Simulation summary

triclinic Pb₆B₁₀O₂₁ [No. 2], N_{O}, Wyckoff position 2i (0.26, 0.68, 0.89), at the chemical potential limit that most favours the defect | r²SCAN with HSE06 band edges (remark: further charges may be stable) | formation energy with Fermi level at valence band top (charge 0) 3.02 eV | formation energy with Fermi level at valence band top (charge -1) 4.79 eV
orthorhombic GeSiCSn [No. 24], +2% [010] uniaxial strain, lateral dimensions fixed | r²SCAN | hole mass (harmonic mean over directions) 0.467 m_e | energy relative to the unstrained cell 4.014 meV/atom | uniaxial stress, positive in tension 3.674 GPa
C6H4N2O7 [P21] | r²SCAN+rVV10 shifted to the HSE06 gap | onset of direct absorption at 1 per μm 3.10 eV | calculated onset above band gap 0.01 eV | onset of direct absorption at 10 per μm 3.11 eV | direct absorption at 589 nm 0.00 per μm | efficiency of an ideal solar cell 0.5 μm thick by direct absorption 3.5 %
orthorhombic SrY₅Zn₆ [No. 65] | r²SCAN | plasma frequency 3.40 eV | rms Fermi velocity 3.73 ×10⁵ m/s | resistivity times mean free path 16.9 ×10⁻¹⁶ Ω m² | lowest plasma frequency 2.90 eV | highest plasma frequency 3.67 eV | resistivity times mean free path along best axis 14.5 ×10⁻¹⁶ Ω m²
C8H7N3O3S [P-1] | r²SCAN+rVV10 shifted to the HSE06 gap | onset of direct absorption at 1 per μm 3.43 eV | calculated onset above band gap 0.43 eV | onset of direct absorption at 10 per μm 3.44 eV | direct absorption at 589 nm 0.00 per μm | efficiency of an ideal solar cell 0.5 μm thick by direct absorption 1.3 %
triclinic InSe₃ [No. 1] | rev-vdW-DF2 | formation energy -0.25 eV/atom
tetragonal RhPdCu₆ [No. 123] | r²SCAN | mean Bader charge (Rh) -0.39 e | mean Bader charge (Pd) -0.40 e | mean Bader charge (Cu) 0.13 e
rhombohedral ZrSnO₃ [No. 148], evaluated at temperature T = 300 K | r²SCAN+rVV10 | cubic forces at classical thermal displacements percent of harmonic 16 | four phonon percent of heat carrying phonons scattering 5 | tunnelling percent of conductivity 2
hexagonal YAu₂Al₃ [No. 191] | r²SCAN | wavelength (dip in reflectance) 550 nm | reflectance (dip in reflectance) 57 %
alpha-Bi₂O₃ | r²SCAN | rms displacement along one axis at 298 K (Bi) 0.094 Å | rms displacement along one axis at 298 K (O) 0.111 Å
Pnma HfSi(210) on a Pm3̄m LiTl(100) substrate | r²SCAN+rVV10 | work of separation 1.41 J/m² | shortest distance across 2.65 Å | contact potential 0.35 eV
Al₀.₃₇₅Ga₀.₆₂₅As₀.₈₇₅P₀.₁₂₅/Al₀.₁₂₅Ga₀.₈₇₅As heterostructure (substrate: GaAs(001)) | HSE06 + SOC | electron barrier from the first layer into the second -0.282 eV | hole barrier from the first layer into the second -0.184 eV | calculated first layer's gap 1.904 eV | calculated second layer's gap 1.439 eV
monoclinic HgH₂P₄O₁₂ [No. 14] | r²SCAN | energy above hull 4 meV/atom | cohesive energy 4.66 eV/atom | density 3.57 g/cm³ | formation energy with spin-orbit coupling -1.883 eV/atom
tetragonal LaTeCl [No. 129], evaluated at temperature T = 600 K | r²SCAN+rVV10 | lattice thermal conductivity within one 100 nm grain (a) 2.0 W/(m K) | lattice thermal conductivity within one 100 nm grain (b) 2.0 W/(m K) | lattice thermal conductivity within one 100 nm grain (c) 1.4 W/(m K)
monoclinic CoMnO₃ [No. 12] | HSE06 | sizes of the largest moments within atomic spheres (Mn) 2.53 μB | sizes of the largest moments within atomic spheres (Co) 2.52 μB
cubic RbLi₂As [No. 225] | vdW-DF3-opt1 | electron effective mass 0.16 m_e